Cmcm LaRh(010) on Pm-3m RbCaF3(100) / r2SCAN+rVV10 / shortest nearest-neighbor distance across the interface: 2.58 Å / interface dipole (ID): 1.99 eV
P63/mmc Er(10-11) on Fm-3m CaO(100) / r2SCAN+rVV10 / shortest nearest-neighbor distance across the interface: 2.29 Å / interface dipole (ID): 3.00 eV
Immm Ti3B4(001) on Fd-3m ZnGa2O4(111) / r2SCAN+rVV10 / shortest nearest-neighbor distance across the interface: 1.98 Å / interface dipole (ID): 2.21 eV
P63/mmc C(0001) on Cc Cu2GeSe3(010) / r2SCAN+rVV10 / shortest nearest-neighbor distance across the interface: 3.37 Å / interface dipole (ID): -0.27 eV